First-principles data

Ga3Te4Cl in Cm / r2SCAN+rVV10 / conventional cell volume: 497.1 Å³ / number of formula units Z: 2
YV2F11 in No. 140 / PBE+U / unit cell volume: 769.4 Å³ / number of formula units Z: 4 / volume per atom: 13.74 Å³